Computed values

Task: estimate the r²SCAN result for monoclinic Na₂BiIO₆ (space group P2₁/c, no. 14).
Answer: Bi NQCC (absolute value) 60.1 MHz, highest NQR transition frequency for Bi 9.63 MHz, EFG Vzz (I) 0.93 ×10²¹ V/m², quadrupole asymmetry parameter for iodine 0.77, I NQCC (absolute value) 15.5 MHz and highest NQR transition frequency for I 4.25 MHz

Task: estimate the r²SCAN result for Hf2ZrCoIr2Al3 (space group Amm2).
Answer: Zr NQCC (absolute value) 24.4 MHz, highest NQR transition frequency for Zr 7.30 MHz, EFG Vzz (Co) 11.3 ×10²¹ V/m², quadrupole asymmetry parameter for cobalt 0.06, Co NQCC (absolute value) 114 MHz and highest NQR transition frequency for Co 24.5 MHz

Q: What does r²SCAN give for hexagonal VMnSi (space group P6̄2m, no. 189)?
A: The Mn NQCC (absolute value) is 9.22 MHz and the highest NQR transition frequency for Mn is 2.54 MHz.

Task: estimate the r²SCAN result for orthorhombic TiCoCu (space group Cmcm, no. 63).
Answer: Co NQCC (absolute value) 39.4 MHz, highest NQR transition frequency for Co 7.78 MHz, EFG Vzz (Cu) 4.09 ×10²¹ V/m², quadrupole asymmetry parameter for copper 0.05, Cu NQCC (absolute value) 21.8 MHz and highest NQR transition frequency for Cu 10.9 MHz

Task: estimate the r²SCAN result for tetragonal Y₂Rh₄Pt₂B (space group I4/mmm, no. 139).
Answer: B NQCC (absolute value) 0.155 MHz and highest NQR transition frequency for B 0.077 MHz

Task: estimate the r2SCAN+U result for monoclinic SrCa₂CoF₈ (space group P2/m, no. 10).
Answer: Ca NQCC (absolute value) 0.789 MHz, highest NQR transition frequency for Ca 0.168 MHz, EFG Vzz (Co) 3.91 ×10²¹ V/m², quadrupole asymmetry parameter for cobalt 0.17, Co NQCC (absolute value) 39.7 MHz and highest NQR transition frequency for Co 8.48 MHz

Q: What does r²SCAN give for monoclinic SrCaZn₂As₃ (space group C2/m, no. 12)?
A: The Ca NQCC (absolute value) is 0.553 MHz and the highest NQR transition frequency for Ca is 0.116 MHz.

Q: What does r2SCAN+rVV10 give for Rb4OBrCl (space group Cmcm)?
A: The Br NQCC (absolute value) is 22.4 MHz, the highest NQR transition frequency for Br is 11.3 MHz, the EFG Vzz (Cl) is -1.15 ×10²¹ V/m², the quadrupole asymmetry parameter for chlorine is 0.19, the Cl NQCC (absolute value) is 2.26 MHz and the highest NQR transition frequency for Cl is 1.14 MHz.

Q: What does r2SCAN+rVV10 give for monoclinic Sn₃S₂Cl₂ (space group C2/m, no. 12)?
A: The Cl NQCC (absolute value) is 11.6 MHz and the highest NQR transition frequency for Cl is 5.86 MHz.

Task: estimate the r2SCAN+rVV10 result for monoclinic C₁₂H₁₆Cl₂CuN₄O₄ (space group P2₁/c, no. 14).
Answer: Cl NQCC (absolute value) 4.58 MHz and highest NQR transition frequency for Cl 2.46 MHz

Task: estimate the r2SCAN+rVV10 result for orthorhombic Fr₄ZnBi₂ (space group C222₁, no. 20).
Answer: Bi NQCC (absolute value) 270 MHz and highest NQR transition frequency for Bi 44.3 MHz

Task: estimate the r²SCAN result for Ti2PtZn (space group I4/mmm).
Answer: Zn NQCC (absolute value) 11.7 MHz and highest NQR transition frequency for Zn 3.50 MHz

Task: estimate the r²SCAN result for tetragonal ZrHg₂In (space group P4/mmm, no. 123).
Answer: In NQCC (absolute value) 340 MHz and highest NQR transition frequency for In 56.7 MHz

Q: What does r²SCAN give for hexagonal Y₃Rh₂PtZn₃ (space group P6̄2m, no. 189)?
A: The Zn NQCC (absolute value) is 4.22 MHz and the highest NQR transition frequency for Zn is 1.13 MHz.

Q: What does r²SCAN give for hexagonal Ti₅VGa₃ (space group P6₃/mcm, no. 193)?
A: The Ga NQCC (absolute value) is 7.77 MHz and the highest NQR transition frequency for Ga is 4.13 MHz.

Task: estimate the r²SCAN result for triclinic Ba₂InSn₈ (space group P1̄, no. 2).
Answer: In NQCC (absolute value) 309 MHz and highest NQR transition frequency for In 50.7 MHz

Q: What does r²SCAN give for Ba2In3Ga4Ge (space group P-4m2)?
A: The Ge NQCC (absolute value) is 51.2 MHz and the highest NQR transition frequency for Ge is 8.53 MHz.

Q: What does r²SCAN give for monoclinic Mg₂TaPd₈ (space group C2/m, no. 12)?
A: The Ta NQCC (absolute value) is 277 MHz and the highest NQR transition frequency for Ta is 58.3 MHz.

Q: What does r2SCAN+rVV10 give for monoclinic K₂Mn₂C₁₂O₁₂·2H₂O (space group P2₁/c, no. 14)?
A: The Mn NQCC (absolute value) is 32.3 MHz and the highest NQR transition frequency for Mn is 9.30 MHz.

Q: What does r²SCAN give for CaLa2Sn5 (space group Cmcm)?
A: The La NQCC (absolute value) is 10.6 MHz and the highest NQR transition frequency for La is 2.20 MHz.

Task: estimate the r²SCAN result for hexagonal Mg₂Ir₃Zn (space group P6₃/mmc, no. 194).
Answer: Zn NQCC (absolute value) 26.3 MHz and highest NQR transition frequency for Zn 7.88 MHz

Task: estimate the r²SCAN result for tetragonal BaPdPtGa₂ (space group I4̄m2, no. 119).
Answer: Pd NQCC (absolute value) 83.3 MHz, highest NQR transition frequency for Pd 25.0 MHz, EFG Vzz (Ga) -3.66 ×10²¹ V/m², quadrupole asymmetry parameter for gallium 0.63, Ga NQCC (absolute value) 15.2 MHz and highest NQR transition frequency for Ga 8.07 MHz

Q: What does r²SCAN give for Zr6CuBi2 (space group P-62m)?
A: The Bi NQCC (absolute value) is 80.1 MHz and the highest NQR transition frequency for Bi is 13.4 MHz.

Q: What does r2SCAN+rVV10 give for monoclinic Rb₂BaHgCl₆ (space group P2₁/c, no. 14)?
A: The Ba NQCC (absolute value) is 7.52 MHz and the highest NQR transition frequency for Ba is 4.17 MHz.

Task: estimate the r2SCAN+U result for Ca2MnTiO6 (space group I4/m).
Answer: Mn NQCC (absolute value) 5.38 MHz, highest NQR transition frequency for Mn 1.61 MHz, EFG Vzz (Ti) 0.82 ×10²¹ V/m², quadrupole asymmetry parameter for titanium 0.00, Ti NQCC (absolute value) 4.90 MHz and highest NQR transition frequency for Ti 1.05 MHz

Q: What does r2SCAN+rVV10 give for LaGaSb2 (space group P6/mmm)?
A: The Ga NQCC (absolute value) is 44.5 MHz and the highest NQR transition frequency for Ga is 23.6 MHz.

Task: estimate the r2SCAN+rVV10 result for CuS2O5 (space group C2/c).
Answer: S NQCC (absolute value) 37.0 MHz and highest NQR transition frequency for S 19.1 MHz

Q: What does r²SCAN give for tetragonal SrLaAgZn (space group P4mm, no. 99)?
A: The La NQCC (absolute value) is 7.32 MHz, the highest NQR transition frequency for La is 1.57 MHz, the EFG Vzz (Ag) is -3.72 ×10²¹ V/m², the quadrupole asymmetry parameter for silver is 0.00, the EFG Vzz (Zn) is 0.38 ×10²¹ V/m² and the quadrupole asymmetry parameter for zinc is 0.00.

Task: estimate the r²SCAN result for trigonal RbSb(PO₄)₂ (space group P3̄, no. 147).
Answer: Sb NQCC (absolute value) 10.9 MHz, highest NQR transition frequency for Sb 3.28 MHz, EFG Vzz (P) -5.73 ×10²¹ V/m² and quadrupole asymmetry parameter for phosphorus 0.00

Task: estimate the r²SCAN result for tetragonal Hf₂TiInB (space group P4/mmm, no. 123).
Answer: Ti NQCC (absolute value) 75.9 MHz, highest NQR transition frequency for Ti 16.3 MHz, EFG Vzz (In) -2.53 ×10²¹ V/m², quadrupole asymmetry parameter for indium 0.00, In NQCC (absolute value) 47.2 MHz and highest NQR transition frequency for In 7.87 MHz

Q: What does r²SCAN give for NaLa2RuO6 (space group P21/c)?
A: The La NQCC (absolute value) is 56.8 MHz, the highest NQR transition frequency for La is 12.1 MHz, the EFG Vzz (Ru) is 1.28 ×10²¹ V/m², the quadrupole asymmetry parameter for ruthenium is 0.78, the Ru NQCC (absolute value) is 14.2 MHz and the highest NQR transition frequency for Ru is 3.90 MHz.

Task: estimate the r2SCAN+rVV10 result for tetragonal Cs₂PaI₅Cl (space group I4mm, no. 107).
Answer: Cl NQCC (absolute value) 1.81 MHz and highest NQR transition frequency for Cl 0.903 MHz